We ran r²SCAN on tetragonal CrRuIr6 intermetallic [P4/mmm, #123] and found that its maximum integrated spin magnetization within an atomic sphere is 2.48 μ_B.
When orthorhombic Ti3Pd4Au intermetallic [Pmma, #51] is calculated with r²SCAN, the maximum integrated spin magnetization within an atomic sphere is 0.69 μ_B and the energy of the most stable non-altermagnetic spin configuration with respect to the most stable altermagnetic one is -32 meV per magnetic atom.
We ran r²SCAN on monoclinic sodium chromium hydride Na3CrH7 [Cm, #8] and found that its maximum integrated spin magnetization within an atomic sphere is 1.46 μ_B.
We ran r2SCAN+U+rVV10 on triclinic rubidium indium titanium iodide Rb2InTiI6 [P-1, #2] and found that its maximum integrated spin magnetization within an atomic sphere is 0.99 μ_B.
When monoclinic rubidium iron telluride RbFeTe2 [C2/c, #15] is calculated with r2SCAN+rVV10, the maximum integrated spin magnetization within an atomic sphere is 3.33 μ_B.
When tetragonal gadolinium magnesium germanide Gd2MgGe2 [P4/mbm, #127] is calculated with r²SCAN, the maximum integrated spin magnetization within an atomic sphere is 7.15 μ_B and the energy of the most stable non-altermagnetic spin configuration with respect to the most stable altermagnetic one is -26 meV per magnetic atom.
When trigonal cesium sodium ruthenium chloride Cs2NaRuCl6 [P-3m1, #164] is calculated with r2SCAN+rVV10, the maximum integrated spin magnetization within an atomic sphere is 0.75 μ_B.
When SrMoF5 [C2/c] is calculated with r2SCAN+U, the maximum integrated spin magnetization within an atomic sphere is 1.71 μ_B, the average spin splitting in the highest 1 eV of occupied states is 0.009 eV, the mean spin-splitting energy over the first 1 eV of the unoccupied bands is 0.014 eV and the energy of the most stable non-altermagnetic spin configuration with respect to the most stable altermagnetic one is 0.0 meV per magnetic atom.
When monoclinic V2O3F3 [Cm, #8] is calculated with r2SCAN+U+rVV10, the maximum integrated spin magnetization within an atomic sphere is 0.72 μ_B.
When monoclinic CrO(PO4) [Cc, #9] is calculated with r2SCAN+U, the maximum integrated spin magnetization within an atomic sphere is 0.82 μ_B and the energy of the most stable non-altermagnetic spin configuration with respect to the most stable altermagnetic one is -3.8 meV per magnetic atom.